When Hf3Ru2Pt [P4/mmm] is calculated with DFT (r2SCAN), the interband imaginary permittivity ε″ at 3 eV is 12 and the interband imaginary permittivity ε″ at 5 eV is 12.

We ran DFT (r2SCAN) on MnSn [P6/mmm] and found that its interband imaginary permittivity ε″ at 3 eV is 12 and its interband imaginary permittivity ε″ at 5 eV is 9.3.

We ran DFT (r2SCAN) on ordered Ta0.5Nb0.5Zn [P4/mmm] and found that its interband imaginary permittivity ε″ at 3 eV is 21 and its interband imaginary permittivity ε″ at 5 eV is 6.1.

When VPt [P4/mmm] is calculated with DFT (r2SCAN), the interband imaginary permittivity ε″ at 3 eV is 23 and the interband imaginary permittivity ε″ at 5 eV is 9.2.

When Sr2Y2Sn2O [I4/mmm] is calculated with DFT (r2SCAN), the interband imaginary permittivity ε″ at 0.5 eV is 14, the interband imaginary permittivity ε″ at 0.75 eV is 14, the interband imaginary permittivity ε″ at 1 eV is 10, the interband imaginary permittivity ε″ at 1.25 eV is 10, the interband imaginary permittivity ε″ at 1.5 eV is 12 and the interband imaginary permittivity ε″ at 2 eV is 9.5.

We ran DFT (r2SCAN) on Ni8In2P [P4/mmm] and found that its interband imaginary permittivity ε″ at 0.5 eV is 70, its interband imaginary permittivity ε″ at 0.75 eV is 80, its interband imaginary permittivity ε″ at 1 eV is 66, its interband imaginary permittivity ε″ at 1.25 eV is 46, its interband imaginary permittivity ε″ at 1.5 eV is 32 and its interband imaginary permittivity ε″ at 2 eV is 17.

When Ag2Zn4Ga5 [C2/m] is calculated with DFT (r2SCAN), the interband imaginary permittivity ε″ at 3 eV is 11 and the interband imaginary permittivity ε″ at 5 eV is 2.5.

When Au3Ga2Bi [Pmmn] is calculated with DFT (r2SCAN), the interband imaginary permittivity ε″ at 0.5 eV is 62, the interband imaginary permittivity ε″ at 0.75 eV is 70, the interband imaginary permittivity ε″ at 1 eV is 59, the interband imaginary permittivity ε″ at 1.25 eV is 52, the interband imaginary permittivity ε″ at 1.5 eV is 40 and the interband imaginary permittivity ε″ at 2 eV is 27.

We ran DFT (r2SCAN) on Sr2MgIn3Ga4 [P-4m2] and found that its interband imaginary permittivity ε″ at 0.5 eV is 42, its interband imaginary permittivity ε″ at 0.75 eV is 24, its interband imaginary permittivity ε″ at 1 eV is 19, its interband imaginary permittivity ε″ at 1.25 eV is 23, its interband imaginary permittivity ε″ at 1.5 eV is 27 and its interband imaginary permittivity ε″ at 2 eV is 30.

When TbZnSn [P63/mmc] is calculated with DFT (r2SCAN), the interband imaginary permittivity ε″ at 0.5 eV is 3.4, the interband imaginary permittivity ε″ at 0.75 eV is 10, the interband imaginary permittivity ε″ at 1 eV is 20, the interband imaginary permittivity ε″ at 1.25 eV is 24, the interband imaginary permittivity ε″ at 1.5 eV is 26 and the interband imaginary permittivity ε″ at 2 eV is 27.

We ran DFT (r2SCAN) on Mg8CuAu2 [C2/m] and found that its interband imaginary permittivity ε″ at 3 eV is 7.3 and its interband imaginary permittivity ε″ at 5 eV is 1.8.

We ran DFT (r2SCAN) on ordered ScHf0.5Zr0.5 [R3m] and found that its interband imaginary permittivity ε″ at 3 eV is 13 and its interband imaginary permittivity ε″ at 5 eV is 6.1.

We ran DFT (r2SCAN) on Ba2Ni5Sn4 [C2/m] and found that its interband imaginary permittivity ε″ at 3 eV is 9.4 and its interband imaginary permittivity ε″ at 5 eV is 7.2.

When RhIr2Ga4 [I4/mmm] is calculated with DFT (r2SCAN), the interband imaginary permittivity ε″ at 3 eV is 9.8 and the interband imaginary permittivity ε″ at 5 eV is 5.9.

When V2ZnC [R3m] is calculated with DFT (r2SCAN), the interband imaginary permittivity ε″ at 0.5 eV is 72, the interband imaginary permittivity ε″ at 0.75 eV is 46, the interband imaginary permittivity ε″ at 1 eV is 34, the interband imaginary permittivity ε″ at 1.25 eV is 30, the interband imaginary permittivity ε″ at 1.5 eV is 24 and the interband imaginary permittivity ε″ at 2 eV is 19.

We ran DFT (r2SCAN) on YZr2RhPt2Zn3 [Amm2] and found that its interband imaginary permittivity ε″ at 3 eV is 15 and its interband imaginary permittivity ε″ at 5 eV is 8.4.

When CoNiRh4Ga2 [P4/mmm] is calculated with DFT (r2SCAN), the interband imaginary permittivity ε″ at 0.5 eV is 16, the interband imaginary permittivity ε″ at 0.75 eV is 20, the interband imaginary permittivity ε″ at 1 eV is 27, the interband imaginary permittivity ε″ at 1.25 eV is 35, the interband imaginary permittivity ε″ at 1.5 eV is 34 and the interband imaginary permittivity ε″ at 2 eV is 30.

We ran DFT (r2SCAN) on BaAuSnGe2 [I4mm] and found that its interband imaginary permittivity ε″ at 0.5 eV is 51, its interband imaginary permittivity ε″ at 0.75 eV is 37, its interband imaginary permittivity ε″ at 1 eV is 26, its interband imaginary permittivity ε″ at 1.25 eV is 26, its interband imaginary permittivity ε″ at 1.5 eV is 22 and its interband imaginary permittivity ε″ at 2 eV is 16.

When Ti2AgN [R-3m] is calculated with DFT (r2SCAN), the interband imaginary permittivity ε″ at 0.5 eV is 101, the interband imaginary permittivity ε″ at 0.75 eV is 57, the interband imaginary permittivity ε″ at 1 eV is 39, the interband imaginary permittivity ε″ at 1.25 eV is 29, the interband imaginary permittivity ε″ at 1.5 eV is 18 and the interband imaginary permittivity ε″ at 2 eV is 15.

We ran DFT (r2SCAN) on perovskite-type GdRh3B and found that its interband imaginary permittivity ε″ at 0.5 eV is 17, its interband imaginary permittivity ε″ at 0.75 eV is 16, its interband imaginary permittivity ε″ at 1 eV is 13, its interband imaginary permittivity ε″ at 1.25 eV is 16, its interband imaginary permittivity ε″ at 1.5 eV is 15 and its interband imaginary permittivity ε″ at 2 eV is 30.

When Ba2Au3Sn [Imm2] is calculated with DFT (r2SCAN), the interband imaginary permittivity ε″ at 0.5 eV is 44, the interband imaginary permittivity ε″ at 0.75 eV is 29, the interband imaginary permittivity ε″ at 1 eV is 27, the interband imaginary permittivity ε″ at 1.25 eV is 17, the interband imaginary permittivity ε″ at 1.5 eV is 15 and the interband imaginary permittivity ε″ at 2 eV is 12.

When BaAu2GaSn [I-4m2] is calculated with DFT (r2SCAN), the interband imaginary permittivity ε″ at 0.5 eV is 50, the interband imaginary permittivity ε″ at 0.75 eV is 31, the interband imaginary permittivity ε″ at 1 eV is 27, the interband imaginary permittivity ε″ at 1.25 eV is 27, the interband imaginary permittivity ε″ at 1.5 eV is 18 and the interband imaginary permittivity ε″ at 2 eV is 17.

When LaGdS2 [R-3m] is calculated with DFT (r2SCAN), the interband imaginary permittivity ε″ at 3 eV is 1.7 and the interband imaginary permittivity ε″ at 5 eV is 4.9.

We ran DFT (r2SCAN) on Ca2MgNi4P3 [P-4m2] and found that its interband imaginary permittivity ε″ at 0.5 eV is 52, its interband imaginary permittivity ε″ at 0.75 eV is 30, its interband imaginary permittivity ε″ at 1 eV is 23, its interband imaginary permittivity ε″ at 1.25 eV is 17, its interband imaginary permittivity ε″ at 1.5 eV is 15 and its interband imaginary permittivity ε″ at 2 eV is 12.